Formula; Symmetry; System; Functional; Remark; Result
Ga17Al12; I-43m; -; r2SCAN; -; "average Ga Bader charge -0.35 e; average Al Bader charge 0.49 e"
SrIn; Pm3̄m, No. 221; -; r2SCAN; -; E_form -0.54 eV/atom
SrAuBi₃; Pmn2₁, No. 31; -; r2SCAN+rVV10; -; "free-carrier plasma frequency 3.35 eV; root mean square (RMS) electron velocity on the Fermi surface 6.31 ×10⁵ m/s; ρλ 31.7 ×10⁻¹⁶ Ω m²; lowest free-carrier plasma energy 2.91 eV; largest principal plasma frequency 3.60 eV; ρ × λ (best axis) 29.4 ×10⁻¹⁶ Ω m²"
Cu3PdO6; P2/m; -; r2SCAN; -; "avg. Bader vol. (Cu) 9.0 Å3; avg. Bader vol. (Pd) 11.1 Å3; avg. Bader vol. (O) 10.5 Å3"
In₂Bi; I4/mmm, No. 139; -; r2SCAN+rVV10; -; "400–700 nm absorption cross section per volume of a sphere in water in the small-particle limit 8.0 μm²/μm³; 700–1350 nm absorption cross section per volume of a sphere in water in the small-particle limit 1.8 μm²/μm³"
RbInO; C2/m, No. 12; -; optB86b-vdW; -; E_form -1.20 eV/atom
Mn₃SnO₈; P6₃mc, No. 186; -; r2SCAN+U; -; net spin moment 0.75 μB per atom
LaRuGe; P4/nmm; (100) surface, 17.2 Å film; r2SCAN; -; surface energy σ 1.19 J/m2
Mg₃Sb; Pm3̄m, No. 221; -; r2SCAN; -; "400–700 nm absorption cross section per volume of a sphere in water in the small-particle limit 14 μm²/μm³; 700–1350 nm absorption cross section per volume of a sphere in water in the small-particle limit 3.2 μm²/μm³"
Hf₂FeNi; P4/mmm, No. 123; -; r2SCAN; -; "electric field gradient V_zz at Ni -0.40 ×10²¹ V/m²; η of the EFG at Ni 0.00; abs(C_Q) for Ni 1.57 MHz; highest zero-field quadrupole resonance frequency of the Ni nuclei 0.783 MHz"
Al₂Se₂S; Imm2, No. 44; holes; HSE06 + spin-orbit coupling; -; "thermopower at 900 K for a doping level of 1e+18 cm⁻³ 717 uV/K; thermopower at 900 K for a doping level of 1e+19 cm⁻³ 519 uV/K; thermopower at 900 K for a doping level of 1e+20 cm⁻³ 322 uV/K; thermopower at 900 K for a doping level of 1e+21 cm⁻³ 133 uV/K"
CsAgCo₂Cl₈; P1, No. 1; -; r2SCAN+U+rVV10; -; maximum spin moment within an atomic sphere 2.80 μ_B
LaSe₂; P2₁/c, No. 14; -; r2SCAN + spin-orbit coupling; The undoped crystal's own electrons and holes change the coefficient by 10 μV/K or more up to 10¹⁸ per cm³ at 600 K and up to 10¹⁹ at 900 K, and the second set's often at heavier doping and lower temperature too. Those values hang on the gap, and on giving electrons and holes the same relaxation time. r2SCAN usually makes a gap too narrow. HSE06 gives these bands a gap of 0.66 eV; "intrinsic Seebeck coefficient along the direction of highest electrical conductivity at room temperature 521 uV/K; intrinsic Seebeck coefficient along the direction of highest electrical conductivity at 600 K 339 uV/K; intrinsic Seebeck coefficient along the direction of highest electrical conductivity at 900 K 266 uV/K; Seebeck coefficient S of the undoped material at room temperature along the axis of second-highest conductivity 225 uV/K; Seebeck coefficient S of the undoped material at 600 K along the axis of second-highest conductivity 173 uV/K; Seebeck coefficient S of the undoped material at 900 K along the axis of second-highest conductivity 146 uV/K"
Li₂CaGeSe₂S₂; Fmm2, No. 42; -; PBEsol; -; E_form -1.16 eV/atom
Ba₃Pt₃Zn; Cmcm, No. 63; -; r2SCAN; -; worst-axis ρ_0λ 46.1 ×10⁻¹⁶ Ω m²
TiSnO₃; P2₁/m, No. 11; -; r2SCAN+rVV10; -; "d_NN(Ti–O) 1.79 Å; d_NN(Sn–O) 2.10 Å"
CdGaAsS; R3m, No. 160; -; HSE06; -; lowest zone-centre optic mode frequency (negative when imaginary) 54.17 cm⁻¹
Ni₁₂ZnGe₃; P4/mmm, No. 123; -; r2SCAN; -; cell volume per atom 11.0 Å³/atom
Rb3ZnNi2F9; P-3m1; -; r2SCAN+U shifted to the HSE06 gap; -; "n(E ⊥ c) at 589 nm 1.55; refractive index for 589 nm light polarised parallel to the c-axis 1.56"
CaO₂; C2/c, No. 15; -; r2SCAN; -; effective mass of electrons 0.98 m_0
Ti₂(PO₄)₂(SeO₄); Cc, No. 9; -; HSE06; -; theoretical VBM–CBM gap 4.35 eV
TlAgTeBr₆; P312, No. 149; -; r2SCAN+rVV10; -; "electric field gradient V_zz at Tl -0.93 ×10²¹ V/m²; η of the EFG at Tl 0.00; electric field gradient V_zz at Ag 0.72 ×10²¹ V/m²; η of the EFG at Ag 0.00; electric field gradient V_zz at Te 0.36 ×10²¹ V/m²; η of the EFG at Te 0.00"
LiCaLaWO₆; P2₁, No. 4; (111̄) slab; r2SCAN; -; surface energy σ 0.93 J/m2
SrRuO4; I41/amd; at 300 K; r2SCAN; -; "phonon thermal conductivity (κ_ph) 2.9 W/m·K; lattice thermal conductivity κ_pure of isotopically pure material 2.9 W/m·K; lattice thermal conductivity of a polycrystal with 100 nm grains 2.4 W/m·K; lattice thermal diffusivity 1.5 mm²/s; isochoric heat capacity per unit volume 1.99 MJ/(m³ K); anharmonic phonon linewidth as a percentage of phonon frequency (weighted by heat capacity) 5.2"
ZnMnSn; P4/nmm, No. 129; in the unit cell of MgMnSn; r2SCAN; -; net spin moment 1.26 μB per atom
Fr3MnCl5; I4/mcm; -; r2SCAN+U+rVV10; -; "effective density of states for holes at room temperature 2.1e+20 cm^-3; splitting between the top valence band and the next same-spin band 0.00 eV; magnitude of the VBM offset between spin channels 0.07 eV"
MgPaSbO₆; P3̄1c, No. 163; 121Sb nuclear gamma resonance (NGR) spectrum; r2SCAN; -; "antimony isomer shift referenced to InSb 8.30 mm/s; antimony nuclear quadrupole coupling e²Qq -0.84 mm/s; electric field gradient V_zz at Sb 1.91 ×10²¹ V/m²; η of the EFG at Sb 0.00"
HfTiBr₆; P3̄1m, No. 162; neutral Br vacancy (V_Br), supercell size: 24 atoms; r2SCAN+D3(BJ); -; "mean radial shift ⟨Δr⟩ of the defect's first neighbours (negative if inward) 0.200 Å; largest host-atom relaxation distance 0.306 Å"
Ti8Nb2CrSb5; I422; -; r2SCAN; -; bulk elastic modulus 123 GPa
GaAs0.1875Sb0.8125/Al0.875Ga0.125Sb on AlAs0.125Sb0.875(001); -; -; HSE06 + spin-orbit coupling; -; "CBO (Al₀.₈₇₅Ga₀.₁₂₅Sb − GaAs₀.₁₈₇₅Sb₀.₈₁₂₅) 0.653 eV; VBO (GaAs₀.₁₈₇₅Sb₀.₈₁₂₅ − Al₀.₈₇₅Ga₀.₁₂₅Sb) 0.343 eV; theoretical band gap E_g of GaAs₀.₁₈₇₅Sb₀.₈₁₂₅ 0.387 eV; theoretical band gap E_g of Al₀.₈₇₅Ga₀.₁₂₅Sb 1.383 eV"
Ta2Pd9Ag; P4/mmm; -; r2SCAN; -; "shear elastic modulus 84.3 GPa; Young modulus 221 GPa; Poisson's ratio 0.31; calculated density 12.9 g/cm^3; hydrostatic bulk modulus 194 GPa; universal anisotropy 0.32"
CsRbTlSb; Imm2; -; r2SCAN+rVV10; -; "abs(C_Q) for Rb 4.99 MHz; highest zero-field quadrupole resonance frequency of the Rb nuclei 2.56 MHz; electric field gradient V_zz at Tl 56.3 ×10²¹ V/m²; η of the EFG at Tl 0.12; electric field gradient V_zz at Sb 0.53 ×10²¹ V/m²; η of the EFG at Sb 0.75"